formula & symmetry & method & remark & B/G ratio & speed of sound (longitudinal) [km/s] & transverse speed of sound [km/s] & mean sound speed [km/s] & Debye temperature θ_D [K] & minimum lattice thermal conductivity [W/mK] \\
\hline
AgAuSe2 & P21/c, No. 14 & r2SCAN & metallic, and in good metals electrons carry most of the heat & 3.18 & 2.73 & 1.28 & 1.45 & 152 & 0.37 \\